Computed values

Compound & Space group & System & Method & Remark & Result & experiment \\
\hline
magnesium cadmium oxide (Mg11CdO12) & P4/mmm, #123 & - & HSE06 & - & atomic volume 9.7 Å³ per atom & - \\
W-Co compound WCo3 & I4/mmm, #139 & - & r²SCAN & - & elastic stiffness C11 365 GPa; elastic stiffness C12 246 GPa; elastic stiffness C13 210 GPa; elastic stiffness C33 433 GPa; elastic stiffness C44 185 GPa; elastic stiffness C66 224 GPa & - \\
potassium manganese aluminum oxide (KMnAlO4) & P2/m, #10 & - & r²SCAN+U & - & mean K Bader volume 18.3 Å³; mean Mn Bader volume 6.7 Å³; mean Al Bader volume 3.2 Å³; mean O Bader volume 14.0 Å³ & - \\
zirconium nickel silicide (ZrNiSi) & Pnma, #62 & free carriers (electrons) & HSE06+SOC & - & maximum power factor divided by relaxation time at 300 K 11 ×10¹⁰ W/(m K² s); maximum power factor divided by relaxation time at 600 K 28 ×10¹⁰ W/(m K² s); maximum power factor divided by relaxation time at 900 K 38 ×10¹⁰ W/(m K² s) & - \\
silver tin antimonide (Ag8Sn2Sb) & C2/m, #12 & - & GGA-PBEsol & - & atomic volume 19.7 Å³ per atom & - \\
caustic soda & P21/m, #11 & - & r²SCAN+rVV10 & - & distance between the nearest oxygen and hydrogen atoms 0.96 angstrom; distance between the nearest sodium and oxygen atoms 2.31 angstrom & - \\
Tb2O3 & C2/m & - & r²SCAN & - & electron effective mass along a direction 16° from [10−1] 0.78 m0; electron effective mass along b 1.5 m0; electron effective mass along a direction 11° from [101] 1.5 m0 & - \\
Co2(TeO3)Cl2 & P21/m, #11 & - & r²SCAN+U+rVV10 & - & intralayer electron effective mass 14 m0; DOS effective mass m_d* of the conduction band 17 m0; effective DOS N_c (T = 300 K) 1.7e+21 cm^-3; energy difference from the first conduction band to the next with the same spin 0.00 eV; hole effective mass 3.1 m0; in-plane hole effective mass 2.6 m0 & - \\
strontium calcium copper oxide (SrCaCu4O4) & I-4m2, #119 & sheared by +2.25% between the [100] and [001] axes & r²SCAN & - & calculated smallest valence-to-conduction band gap at the same k-point 1.893 eV & - \\
La5Si3 on Si(111), with segregated Se & - & - & r²SCAN with HSE06 band edges & this method failed its lab check & n-type Schottky barrier height 0.39 eV; p-type Schottky barrier height 0.73 eV & - \\
niobium gallium carbide MAX phase & - & - & HSE06 & - & mean density of states in a window of roughly ±0.4 eV centred on E_F 0.322 states/eV per atom & - \\
titanium silicide (Ti3Si2) & P4/mbm, #127 & - & GGA-PBEsol & - & mean density of states in a window of roughly ±0.4 eV centred on E_F 0.785 states/eV per atom & - \\
Y-Ru-Ir-In compound Y2RuIrIn & Imm2, #44 & - & r²SCAN & - & number of electrons in occupied 5s states per In atom 1.2; indium 5s band centre (filled states only, Fermi level at zero) -6.31 eV; number of electrons in occupied 5p states per In atom 2.2; indium 5p band centre (filled states only, Fermi level at zero) -2.75 eV & - \\
lithium thallium platinum oxide (Li3Tl3PtO8) & R-3m, #166 & - & r²SCAN shifted to the HSE06 gap & - & index of refraction at 589 nm for light polarized perpendicular to the c-axis 2.65; refractive index n in the crystallographic c direction at λ = 589 nm 2.28 & - \\
Sr-Ca-Ag compound SrCa3Ag8 & R3m, #160 & - & r²SCAN & - & ⟨q_Bader⟩(Sr) 1.30 e; ⟨q_Bader⟩(Ca) 1.35 e; ⟨q_Bader⟩(Ag) -0.67 e & - \\
Fe-Ni-Cu compound FeNi2Cu & P4/mmm, #123 & - & GGA-PBEsol & - & frequency of the lowest Γ-point optical mode (negative values denote imaginary frequencies) 154.5 1/cm & - \\
rock-salt TmAs & Fm-3m & - & r²SCAN & - & imaginary dielectric function ε_2 (interband only) at 3 eV 9.4; imaginary dielectric function ε_2 (interband only) at 5 eV 10 & - \\
Mn-Sn compound MnSn & P6/mmm, #191 & (10-11) facet, film 4.2 angstroms in thickness & HSE06 & - & largest atomic spin magnetic moment 4.233 μB & - \\
zinc-blende cadmium monosulfide & - & [110] axis strained uniaxially by -1% & SOGGA11-X & - & calculated smallest valence-to-conduction band gap at the same k-point 3.857 eV & unstrained CdS (cubic, F-43m): band gap 2.5 eV (direct) \\
amorphous Hf64La36 oxynitride with 28% N & - & - & r²SCAN+rVV10 & a learned potential made the glass & Cahill-Pohl lower limit to the thermal conductivity at 300 K 0.78 W m⁻¹ K⁻¹; Cahill-Pohl minimum thermal conductivity at high temperature 0.84 W m⁻¹ K⁻¹; longitudinal sound velocity 4.48 km/s; transverse sound velocity 2.27 km/s & - \\
Mg2Au/CdZnTe2 (001) stack & - & - & r²SCAN & - & interfacial energy σ 0.18 J/m^2 & - \\
BaAuCmSe3 & Cmcm, #63 & - & r²SCAN+rVV10 & - & ⟨q_Bader⟩(Ba) 1.46 e; ⟨q_Bader⟩(Au) -0.22 e; average Bader charge of Cm 1.76 e; ⟨q_Bader⟩(Se) -1.00 e & - \\
BaSeO3 & R3c & - & r²SCAN & - & effective mass of electrons 0.97 m0 & - \\
La-Mg-Zn compound La3Mg2Zn7 & R-3m, #166 & - & r²SCAN & - & elastic stiffness C11 72.9 GPa; elastic stiffness C12 56.2 GPa; elastic stiffness C13 43.0 GPa; elastic stiffness C33 98.5 GPa; elastic stiffness C44 24.1 GPa; elastic stiffness C14 2.9 GPa & - \\
Ta-Cu compound TaCu3 & P-6m2, #187 & - & MACE-MPA-0 (machine-learned potential) & - & frequency of the lowest Γ-point optical mode (negative values denote imaginary frequencies) 50.10 1/cm & - \\
Dy-Cr-Al compound DyCr4Al8 & I4/mmm, #139 & (1 0 0) facet, terminated by DyAl4 over Al & r²SCAN & - & electron work function 4.29 eV & - \\
C10H20N2O6 & P21/c, #14 & - & r²SCAN+rVV10 & - & elastic stiffness C44 3.9 GPa; elastic stiffness C55 6.6 GPa; elastic stiffness C66 11.8 GPa; elastic stiffness C15 -1.2 GPa; elastic stiffness C25 -5.3 GPa; elastic stiffness C35 7.2 GPa & - \\
rubidium potassium indium bromide (Rb3K2InBr6) & C2/m, #12 & - & r²SCAN+rVV10 & - & ⟨q_Bader⟩(Rb) 0.83 e; ⟨q_Bader⟩(K) 0.84 e; ⟨q_Bader⟩(In) 0.71 e; ⟨q_Bader⟩(Br) -0.82 e & - \\
CaAsP & Pm & at 300 K & r²SCAN & - & median phonon group velocity (heat-carrying modes, κ_max direction) 2.1 km/s; median phonon scattering time for heat-carrying modes in the direction of best heat conduction 5.0 ps & - \\
Mg-Mn-Co compound Mg3MnCo2 & Fd-3m, #227 & - & r²SCAN & - & calculated energy gap 0.00 eV & - \\
MgHg3Se3Te & P3m1 & - & GGA-PBEsol & without LO-TO splitting & highest Γ-point phonon frequency 268 1/cm & - \\
Cu2HgSiSSe3 & Cm, #8 & - & HSE06 & - & directionally averaged hole effective mass (harmonic mean) 0.331 m0 & - \\